- MnSc₂SnO₆ in R3: r2SCAN+U and HSE06 high-frequency dielectric constant 4.02, ε_0 − ε_∞ 11.2, refractive index (RI) 2.01, birefringence 0.049, below-bandgap Fresnel reflectance 0.112, optical polarizability 14.2 Å³ per formula unit